DFT results

When TbAgSn (P63mc) is calculated with DFT (r2SCAN), the phonon energy below which half of the resistivity at 77 K lies is 10 meV.

We ran PBEsol + spin-orbit coupling on PtAg7 (Fm-3m) and found that its phonon energy below which half of the resistivity at 77 K lies is 12 meV.

We ran DFT (r2SCAN) on Sc2MgIr4Ga (P4/mmm) and found that its phonon energy below which half of the resistivity at 77 K lies is 13 meV.

We ran DFT (r2SCAN) on ThIrSi3 (I4mm) and found that its phonon energy below which half of the resistivity at 77 K lies is 11 meV.

When Ba3BiO (Pm-3m) is calculated with PBEsol + spin-orbit coupling, the phonon energy below which half of the resistivity at 77 K lies is 8.1 meV.

We ran PBEsol + spin-orbit coupling on BaPdSn3 (I4mm) and found that its phonon energy below which half of the resistivity at 77 K lies is 9.4 meV.

We ran DFT (r2SCAN) on delta′-NbN (P63/mmc) and found that its phonon energy below which half of the resistivity at 77 K lies is 23 meV.

When NbMo7 (P4/mmm) is calculated with DFT (r2SCAN), the phonon energy below which half of the resistivity at 77 K lies is 23 meV.

We ran DFT (r2SCAN) on CaIn5O8 (F-43m) and found that its phonon energy below which half of the resistivity at 77 K lies is 14 meV.

We ran PBEsol + spin-orbit coupling on PtCu3 (Pm-3m) and found that its phonon energy below which half of the resistivity at 77 K lies is 13 meV.